Task: estimate the PBEsol+DMFT at 600 K with a fixed double counting result for shandite-type Ni₃Sn₂S₂ (R-3m, #166).
Answer: spectral weight on magnetic ions normalised to the total at the poorer edge of the DMFT energy gap, assigned 0 if there is no gap or a broad band sets it 0.00 % and electronic heat capacity coefficient by DMFT 8.26 mJ/(mol K²)

Q: What does DFT (r2SCAN) give for Ca₃Cu (Pnma, #62)?
A: The hull distance is 28 meV per atom, the crystal binding energy relative to isolated atoms is 2.57 eV per atom, the density of states at the Fermi level is 0.87 per eV per atom, the γ_band is 8.24 mJ/(mol K²) and the mass density is 2.34 g/cm3.

Task: estimate the PBEsol+DMFT result for D022 TiAl3 (I4/mmm).
Answer: Sommerfeld coefficient γ 4.448 mJ/(mol K²)

Q: What does DFT (r2SCAN) give for Co3Sn2 with Pt on 5 of 12 Co sites (remark: it fails the test of stability)?
A: The ΔV/V on formation from the elements is -9.77 %, the formation energy (E_form) is -0.233 eV/atom and the energy above the convex hull of competing phases is 0.13 eV/atom.

Task: estimate the DFT (r2SCAN) result for LaCu2Al4 (Pnma).
Answer: hull distance 16 meV per atom, crystal binding energy relative to isolated atoms 4.16 eV per atom, density of states at the Fermi level 0.27 per eV per atom, γ_band 4.48 mJ/(mol K²) and mass density 5.00 g/cm3

Q: What does DFT (PBEsol) give for Cu₂InBSe₄ (I-4, #82)?
A: The frequency of the lowest Γ-point optical mode (negative values denote imaginary frequencies) is 57.81 cm-1, the α_V/3 (300 K) is 8.471 10⁻⁶/K, the Grüneisen coefficient at a temperature of 300 K is 1.058, the C_p at 300 K is 182.64 J/(mol K) and the S(298.15 K) is 268.64 J/(mol K).

Task: estimate the DFT (r2SCAN) result for TiWP₂ (P-3m1, #164).
Answer: hull distance 69 meV per atom, crystal binding energy relative to isolated atoms 5.67 eV per atom, density of states at the Fermi level 0.41 per eV per atom, γ_band 3.92 mJ/(mol K²), mass density 8.28 g/cm3 and formation energy per atom including spin-orbit coupling -0.797 eV per atom

Task: estimate the DFT (r2SCAN) result for MnCu₅Sn₂ (P4/mmm, #123).
Answer: hull distance 82 meV per atom, crystal binding energy relative to isolated atoms 3.60 eV per atom, density of states at the Fermi level 0.27 per eV per atom, γ_band 5.12 mJ/(mol K²), mass density 8.75 g/cm3 and formation energy per atom including spin-orbit coupling 0.050 eV per atom